Computed values

Task: estimate the DFT-r2SCAN result for La2Co2GeSi [P4mm].
Answer: ρ 6.71 g cm⁻³, energy relative to the most stable decomposition products 56 meV per atom, cohesive energy of the solid 4.92 eV/atom and total density of states (TDOS) at EF 0.37 per eV per atom

Q: What does DFT-r2SCAN give for Ni2RuPdAl4 [R-3m]?
A: The ρ is 7.01 g cm⁻³.

Q: What does r²SCAN+rVV10 give for CaLaP [I4/mmm]?
A: The ρ is 4.44 g cm⁻³.

Task: estimate the DFT-r2SCAN result for ZrCuSn2 [P4/nmm].
Answer: ρ 8.11 g cm⁻³, energy relative to the most stable decomposition products -4 meV per atom, cohesive energy of the solid 4.36 eV/atom and total density of states (TDOS) at EF 0.48 per eV per atom

Q: What does DFT-r2SCAN give for NbTcN [P4/mmm]?
A: The ρ is 9.38 g cm⁻³, the cohesive energy of the solid is 6.55 eV/atom and the total density of states (TDOS) at EF is 0.614 per eV per atom.

Q: What does DFT-r2SCAN give for La2FeNiGe4 [Amm2]?
A: The ρ is 7.15 g cm⁻³.

Q: What does r²SCAN+rVV10 give for melt-quenched amorphous Te40As37Ge23 (remark: a learned potential made the glass)?
A: The mass density is 5.218 g cm⁻³, the E-modulus is 25.980 GPa, the average coordination number is 2.837, the mean bond distance is 2.578 Å and the per-atom formation energy is 0.077 eV/atom.

Q: What does r²SCAN+U give for Cu2Mn3O8 [C2/m]?
A: The ρ is 5.32 g cm⁻³ and the energy relative to the most stable decomposition products is 12 meV per atom.
Measurements on it find a density of 5.23 g/cm³ (monoclinic, single crystal, directly measured density, not X-ray).

Q: What does DFT-r2SCAN give for ordered IrGe0.5Si0.5 [Pmn2_1]?
A: The ρ is 13.51 g cm⁻³, the energy relative to the most stable decomposition products is 34 meV per atom, the cohesive energy of the solid is 6.22 eV/atom and the total density of states (TDOS) at EF is 0.50 per eV per atom.

Q: What does r²SCAN+rVV10 give for melt-quenched amorphous Al2O3-SiO2-TiO2 (molar ratio 37:38.4:24.7) (remark: a learned potential made the glass)?
A: The mass density is 3.028 g cm⁻³, the E-modulus is 113.593 GPa, the avg. CN of cations is 4.459, the mean bond distance is 1.781 Å and the per-atom formation energy is -3.129 eV/atom.

Q: What does r²SCAN+rVV10 give for melt-quenched amorphous Te56Sb44 (remark: a learned potential made the glass)?
A: The mass density is 5.899 g cm⁻³, the E-modulus is 21.234 GPa, the average coordination number is 2.640, the mean bond distance is 2.898 Å and the per-atom formation energy is 0.015 eV/atom.

Q: What does DFT-r2SCAN give for LaAgZnGa2 [I-4m2]?
A: The ρ is 7.383 g cm⁻³, the mean NN distance is 2.702 Å, the lattice parameter a is 4.370 Å, the cell length c is 10.64 Å and the average distance from the Ag site to its 4 nearest neighbors is 2.604 Å.